DFT (r2SCAN) gives hexagonal Mn$_{6}$ZnGe$_{6}$ (P6/mmm) a PDOS(E$_{F}$) of manganese 3d orbitals per eV per atom of Mn of 0.41, a PDOS(E$_{F}$) of zinc 3d orbitals per eV per atom of Zn of 0.008, a PDOS(E$_{F}$) of germanium 4s orbitals per eV per atom of Ge of 0.029 and a PDOS(E$_{F}$) of germanium 4p orbitals per eV per atom of Ge of 0.18.
DFT (r2SCAN) gives Ba2Ir2In3Sn (Cm) a PDOS(E$_{F}$) of barium 5d orbitals per eV per atom of Ba of 0.32, a PDOS(E$_{F}$) of iridium 5d orbitals per eV per atom of Ir of 0.49, a PDOS(E$_{F}$) of indium 5s orbitals per eV per atom of In of 0.049, a PDOS(E$_{F}$) of indium 5p orbitals per eV per atom of In of 0.38, a PDOS(E$_{F}$) of tin 5s orbitals per eV per atom of Sn of 0.034 and a PDOS(E$_{F}$) of tin 5p orbitals per eV per atom of Sn of 0.41.
DFT (r2SCAN) gives orthorhombic NaHg$_{6}$In (Cmmm) a PDOS(E$_{F}$) of mercury 5d orbitals per eV per atom of Hg of 0.007, a PDOS(E$_{F}$) of indium 5s orbitals per eV per atom of In of 0.028 and a PDOS(E$_{F}$) of indium 5p orbitals per eV per atom of In of 0.64.
DFT (r2SCAN) gives orthorhombic ScVCo (Imma) a PDOS(E$_{F}$) of scandium 3d orbitals per eV per atom of Sc of 0.49, a PDOS(E$_{F}$) of vanadium 3d orbitals per eV per atom of V of 1.06 and a PDOS(E$_{F}$) of cobalt 3d orbitals per eV per atom of Co of 0.49.
r²SCAN+rVV10 predicts that monoclinic Ba$_{2}$Ga$_{3}$Bi$_{2}$ (C2/m) has a PDOS(E$_{F}$) of barium 5d orbitals per eV per atom of Ba of 0.26, a PDOS(E$_{F}$) of gallium 4s orbitals per eV per atom of Ga of 0.12, a PDOS(E$_{F}$) of gallium 4p orbitals per eV per atom of Ga of 0.23, a PDOS(E$_{F}$) of bismuth 6s orbitals per eV per atom of Bi of 0.044 and a PDOS(E$_{F}$) of bismuth 6p orbitals per eV per atom of Bi of 0.23.
DFT (r2SCAN) predicts that monoclinic Ca$_{2}$ScPt$_{2}$ (C2/c) has a PDOS(E$_{F}$) of calcium 3d orbitals per eV per atom of Ca of 0.36, a PDOS(E$_{F}$) of scandium 3d orbitals per eV per atom of Sc of 0.75 and a PDOS(E$_{F}$) of platinum 5d orbitals per eV per atom of Pt of 0.12.
DFT (r2SCAN) predicts that tetragonal Ba$_{2}$Au$_{4}$Ga$_{3}$Sb (P$\bar{4}$m2) has a PDOS(E$_{F}$) of barium 5d orbitals per eV per atom of Ba of 0.69, a PDOS(E$_{F}$) of gold 5d orbitals per eV per atom of Au of 0.12, a PDOS(E$_{F}$) of gallium 4s orbitals per eV per atom of Ga of 0.081, a PDOS(E$_{F}$) of gallium 4p orbitals per eV per atom of Ga of 0.82, a PDOS(E$_{F}$) of antimony 5s orbitals per eV per atom of Sb of 0.096 and a PDOS(E$_{F}$) of antimony 5p orbitals per eV per atom of Sb of 0.33.
r²SCAN+rVV10 gives monoclinic Sb$_{3}$Te$_{2}$S$_{8}$ (C2/m) a PDOS(E$_{F}$) of antimony 5s orbitals per eV per atom of Sb of 0.010, a PDOS(E$_{F}$) of antimony 5p orbitals per eV per atom of Sb of 0.14, a PDOS(E$_{F}$) of tellurium 5s orbitals per eV per atom of Te of 0.007, a PDOS(E$_{F}$) of tellurium 5p orbitals per eV per atom of Te of 0.35 and a PDOS(E$_{F}$) of sulfur 3p orbitals per eV per atom of S of 0.091.
DFT (r2SCAN) gives hexagonal CaNi$_{4}$Cu (P$\bar{6}$m2) a PDOS(E$_{F}$) of calcium 3d orbitals per eV per atom of Ca of 0.13, a PDOS(E$_{F}$) of nickel 3d orbitals per eV per atom of Ni of 0.79 and a PDOS(E$_{F}$) of copper 3d orbitals per eV per atom of Cu of 0.10.
DFT (r2SCAN) predicts that orthorhombic MoPdPt (Pmmn) has a PDOS(E$_{F}$) of molybdenum 4d orbitals per eV per atom of Mo of 1.08, a PDOS(E$_{F}$) of palladium 4d orbitals per eV per atom of Pd of 0.35 and a PDOS(E$_{F}$) of platinum 5d orbitals per eV per atom of Pt of 0.35.
DFT (r2SCAN) gives LaMgPtZn2 (Imm2) a PDOS(E$_{F}$) of lanthanum 5d orbitals per eV per atom of La of 0.99, a PDOS(E$_{F}$) of lanthanum 4f orbitals per eV per atom of La of 0.12, a PDOS(E$_{F}$) of platinum 5d orbitals per eV per atom of Pt of 0.19 and a PDOS(E$_{F}$) of zinc 3d orbitals per eV per atom of Zn of 0.008.
DFT (r2SCAN) predicts that Pd5Bi4 (C2/m) has a PDOS(E$_{F}$) of palladium 4d orbitals per eV per atom of Pd of 0.27, a PDOS(E$_{F}$) of bismuth 6s orbitals per eV per atom of Bi of 0.059 and a PDOS(E$_{F}$) of bismuth 6p orbitals per eV per atom of Bi of 0.53.
DFT (r2SCAN) gives SrPd4P2 (Cmmm) a PDOS(E$_{F}$) of strontium 4d orbitals per eV per atom of Sr of 0.34, a PDOS(E$_{F}$) of palladium 4d orbitals per eV per atom of Pd of 0.38 and a PDOS(E$_{F}$) of phosphorus 3p orbitals per eV per atom of P of 0.44.
DFT (r2SCAN) predicts that hexagonal SmAuGe (P6$_{3}$mc) has a PDOS(E$_{F}$) of samarium 5d orbitals per eV per atom of Sm of 0.42, a PDOS(E$_{F}$) of gold 5d orbitals per eV per atom of Au of 0.032, a PDOS(E$_{F}$) of germanium 4s orbitals per eV per atom of Ge of 0.008 and a PDOS(E$_{F}$) of germanium 4p orbitals per eV per atom of Ge of 0.090.
DFT (r2SCAN) gives tetragonal ZnGaSn (I4mm) a PDOS(E$_{F}$) of zinc 3d orbitals per eV per atom of Zn of 0.009, a PDOS(E$_{F}$) of gallium 4s orbitals per eV per atom of Ga of 0.13, a PDOS(E$_{F}$) of gallium 4p orbitals per eV per atom of Ga of 0.31, a PDOS(E$_{F}$) of tin 5s orbitals per eV per atom of Sn of 0.086 and a PDOS(E$_{F}$) of tin 5p orbitals per eV per atom of Sn of 0.39.
DFT (r2SCAN) predicts that tetragonal Ti$_{2}$MnCoRh$_{2}$Ga$_{2}$ (P$\bar{4}$m2) has a PDOS(E$_{F}$) of titanium 3d orbitals per eV per atom of Ti of 0.47, a PDOS(E$_{F}$) of manganese 3d orbitals per eV per atom of Mn of 0.74, a PDOS(E$_{F}$) of cobalt 3d orbitals per eV per atom of Co of 0.13, a PDOS(E$_{F}$) of rhodium 4d orbitals per eV per atom of Rh of 0.23, a PDOS(E$_{F}$) of gallium 4s orbitals per eV per atom of Ga of 0.015 and a PDOS(E$_{F}$) of gallium 4p orbitals per eV per atom of Ga of 0.14.
DFT (r2SCAN) gives TiCo4Ga (F-43m) a PDOS(E$_{F}$) of titanium 3d orbitals per eV per atom of Ti of 1.22, a PDOS(E$_{F}$) of cobalt 3d orbitals per eV per atom of Co of 1.36, a PDOS(E$_{F}$) of gallium 4s orbitals per eV per atom of Ga of 0.033 and a PDOS(E$_{F}$) of gallium 4p orbitals per eV per atom of Ga of 0.84.
DFT (r2SCAN) predicts that orthorhombic ordered W$_{0.25}$Mo$_{0.75}$B (Amm2) has a PDOS(E$_{F}$) of tungsten 5d orbitals per eV per atom of W of 0.61, a PDOS(E$_{F}$) of molybdenum 4d orbitals per eV per atom of Mo of 0.76 and a PDOS(E$_{F}$) of boron 2p orbitals per eV per atom of B of 0.089.
r²SCAN+rVV10 gives monoclinic Bi$_{3}$MnSe$_{6}$ (P2$_{1}$/m) a PDOS(E$_{F}$) of bismuth 6s orbitals per eV per atom of Bi of 0.035, a PDOS(E$_{F}$) of bismuth 6p orbitals per eV per atom of Bi of 0.076, a PDOS(E$_{F}$) of manganese 3d orbitals per eV per atom of Mn of 0.58 and a PDOS(E$_{F}$) of selenium 4p orbitals per eV per atom of Se of 0.37.
DFT (r2SCAN) predicts that V4AgGaC2 (P-6m2) has a PDOS(E$_{F}$) of vanadium 3d orbitals per eV per atom of V of 0.90, a PDOS(E$_{F}$) of silver 4d orbitals per eV per atom of Ag of 0.077, a PDOS(E$_{F}$) of gallium 4s orbitals per eV per atom of Ga of 0.004, a PDOS(E$_{F}$) of gallium 4p orbitals per eV per atom of Ga of 0.085 and a PDOS(E$_{F}$) of carbon 2p orbitals per eV per atom of C of 0.035.
DFT (r2SCAN) predicts that tetragonal Ta$_{5}$GaP$_{2}$ (I4/mcm) has a PDOS(E$_{F}$) of tantalum 5d orbitals per eV per atom of Ta of 0.57, a PDOS(E$_{F}$) of gallium 4s orbitals per eV per atom of Ga of 0.006, a PDOS(E$_{F}$) of gallium 4p orbitals per eV per atom of Ga of 0.079 and a PDOS(E$_{F}$) of phosphorus 3p orbitals per eV per atom of P of 0.11.
r²SCAN+rVV10 gives monoclinic CaBiAuSe$_{3}$ (P2$_{1}$/m) a PDOS(E$_{F}$) of calcium 3d orbitals per eV per atom of Ca of 0.014, a PDOS(E$_{F}$) of bismuth 6s orbitals per eV per atom of Bi of 0.001, a PDOS(E$_{F}$) of bismuth 6p orbitals per eV per atom of Bi of 0.007, a PDOS(E$_{F}$) of gold 5d orbitals per eV per atom of Au of 0.085 and a PDOS(E$_{F}$) of selenium 4p orbitals per eV per atom of Se of 0.066.
DFT (r2SCAN) gives YZn2Ga (P63/mmc) a PDOS(E$_{F}$) of yttrium 4d orbitals per eV per atom of Y of 0.26, a PDOS(E$_{F}$) of zinc 3d orbitals per eV per atom of Zn of 0.005, a PDOS(E$_{F}$) of gallium 4s orbitals per eV per atom of Ga of 0.053 and a PDOS(E$_{F}$) of gallium 4p orbitals per eV per atom of Ga of 0.072.
DFT (r2SCAN) gives tetragonal ScTi$_{3}$Pd$_{12}$ (P4/mmm) a PDOS(E$_{F}$) of scandium 3d orbitals per eV per atom of Sc of 0.092, a PDOS(E$_{F}$) of titanium 3d orbitals per eV per atom of Ti of 0.22 and a PDOS(E$_{F}$) of palladium 4d orbitals per eV per atom of Pd of 0.022.
DFT (r2SCAN) predicts that tetragonal Ni$_{4}$RhZn$_{5}$ (P4/mmm) has a PDOS(E$_{F}$) of nickel 3d orbitals per eV per atom of Ni of 0.52, a PDOS(E$_{F}$) of rhodium 4d orbitals per eV per atom of Rh of 0.31 and a PDOS(E$_{F}$) of zinc 3d orbitals per eV per atom of Zn of 0.011.
DFT (r2SCAN) gives orthorhombic Ir$_{4}$AlB$_{3}$ (Pmmm) a PDOS(E$_{F}$) of iridium 5d orbitals per eV per atom of Ir of 0.26, a PDOS(E$_{F}$) of aluminum 3p orbitals per eV per atom of Al of 0.067 and a PDOS(E$_{F}$) of boron 2p orbitals per eV per atom of B of 0.097.
DFT (r2SCAN) predicts that orthorhombic Sc$_{6}$PtAg$_{5}$ (Immm) has a PDOS(E$_{F}$) of scandium 3d orbitals per eV per atom of Sc of 0.85, a PDOS(E$_{F}$) of platinum 5d orbitals per eV per atom of Pt of 0.13 and a PDOS(E$_{F}$) of silver 4d orbitals per eV per atom of Ag of 0.067.
DFT (r2SCAN) gives orthorhombic YMnAl$_{3}$ (Pnma) a PDOS(E$_{F}$) of yttrium 4d orbitals per eV per atom of Y of 0.59, a PDOS(E$_{F}$) of manganese 3d orbitals per eV per atom of Mn of 0.76 and a PDOS(E$_{F}$) of aluminum 3p orbitals per eV per atom of Al of 0.21.
DFT (r2SCAN) gives orthorhombic Ca$_{2}$RhP (Amm2) a PDOS(E$_{F}$) of calcium 3d orbitals per eV per atom of Ca of 0.15, a PDOS(E$_{F}$) of rhodium 4d orbitals per eV per atom of Rh of 0.35 and a PDOS(E$_{F}$) of phosphorus 3p orbitals per eV per atom of P of 0.23.
DFT (r2SCAN) gives orthorhombic SrRhZn (Pnma) a PDOS(E$_{F}$) of strontium 4d orbitals per eV per atom of Sr of 0.39, a PDOS(E$_{F}$) of rhodium 4d orbitals per eV per atom of Rh of 0.43 and a PDOS(E$_{F}$) of zinc 3d orbitals per eV per atom of Zn of 0.011.
DFT (r2SCAN) gives tetragonal SrCu$_{2}$Zn$_{2}$ (I4/mmm) a PDOS(E$_{F}$) of strontium 4d orbitals per eV per atom of Sr of 0.77, a PDOS(E$_{F}$) of copper 3d orbitals per eV per atom of Cu of 0.073 and a PDOS(E$_{F}$) of zinc 3d orbitals per eV per atom of Zn of 0.006.
DFT (r2SCAN) gives rhombohedral Cu$_{3}$Ir$_{3}$S$_{8}$ (R$\bar{3}$m) a PDOS(E$_{F}$) of copper 3d orbitals per eV per atom of Cu of 0.56, a PDOS(E$_{F}$) of iridium 5d orbitals per eV per atom of Ir of 0.65 and a PDOS(E$_{F}$) of sulfur 3p orbitals per eV per atom of S of 0.59.